Cd4ZnO5 [Cmc21], temperature: 300 by PET-OMAD, anharmonic (SCPH), at 300 K, on a structure that the potential relaxed and DFT didn't => SCPH atomic volume at 300 K using a machine learning interatomic potential 15.20 Å³/atom, lattice vibrational entropy at T = 300 K (SCPH, ML force field) 287 J/(mol K)
Nb4Mn3Fe [Pmmm], -0.8% biaxial strain in the (010) plane by PBEsol+DMFT => electronic heat capacity coefficient 21.968 mJ/(mol K²)